Simulation summary

MgMnSe$_{2}$ (magnesium manganese selenide) in P4/mmm by DFT-r2SCAN -> separation of the two highest valence bands in the VBM spin channel 0.00 eV
La$_{3}$CoIn intermetallic in Pm-3m by DFT-r2SCAN -> imaginary part of the dielectric constant due to interband transitions at 3 eV 12, imaginary part of the dielectric constant due to interband transitions at 5 eV 7.5
KVP2O7 in P21/c by r2SCAN+U -> stiffness coefficient c$_{46}$ 1.0 GPa
La$_{4}$SiTeSe$_{2}$ in P2/m by r2SCAN+rVV10 -> unscreened plasma energy of the conduction electrons 3.50 eV, smallest principal value of unscreened ħω_p 3.13 eV, lowest plasmon frequency 11.22 eV, fraction of incident sunlight absorbed by an opaque specimen 63 %, luminous transmittance of a 10 nm thick film 57 %, width of the hyperbolic frequency range 0.00 eV
full-Heusler Fe$_{2}$MnSi, +1.6% biaxial strain parallel to (110) by DFT-HSE06 -> calculated band gap 0.00 eV
Ag$_{2}$ZrCs$_{2}$Po$_{4}$ in C222 by r2SCAN+rVV10 -> valence-band separation E$_{v1}$ − E$_{v2}$ 0.54 eV
a-Te-S-Ge (36 at.% S and 23 at.% Ge, balance Te) by r2SCAN+rVV10 (remark: a learned potential made the glass) -> density (d) 4.226 g/cm³, elastic modulus 19.153 GPa, average coordination number 2.490, mean bond length 2.449 Å, per-atom formation energy -0.111 eV atom⁻¹
Ba$_{2}$Mg$_{3}$GaGe$_{4}$ (barium magnesium gallium germanide) in P-4m2 by DFT-r2SCAN -> B$_{0}$ 49 GPa
SnMgP$_{2}$O$_{7}$ in P2$_{1}$/c by DFT-r2SCAN -> valence-band separation E$_{v1}$ − E$_{v2}$ 0.00 eV
CuCrHfS$_{4}$ (copper chromium hafnium sulfide) in Cm, calculated at 300 K by DFT-r2SCAN -> 50% quantile of the κ$_{L}$-weighted phonon frequency distribution 35 cm^-1, 90% quantile of the κ$_{L}$-weighted phonon frequency distribution 115 cm^-1
In$_{2}$AsPSe$_{6}$Te$_{2}$ in P1 by DFT-PBEsol -> electron effective mass 0.84 m_0
ordered CdSnSe$_{1.5}$Te$_{0.5}$ in P4mm by BEEF-vdW -> calculated band gap 0.00 eV